{"compound": "CdCaSrAs2", "space_group": "Cmc21", "method": "HSE06", "total magnetic moment per atom [μB/atom]": 0.00}
{"compound": "PdAsS", "space_group": "P213", "method": "r²SCAN+rVV10", "total magnetic moment per atom [μB/atom]": 0.00}